First-principles data

DFT-r2SCAN predicts that YScH2O2 (I-42d) has a calculated Eg of 3.64 eV.